Task: estimate the r²SCAN result for molybdenum zirconium nitride (Mo3ZrN4) [P-6m2].
Answer: c33 545.2 GPa, c44 113.6 GPa, ν (Hill average) 0.305, longitudinal acoustic velocity (polycrystalline average) 7.747 km/s, polycrystalline shear wave velocity 4.106 km/s and Debye temperature derived from elastic moduli 624.0 K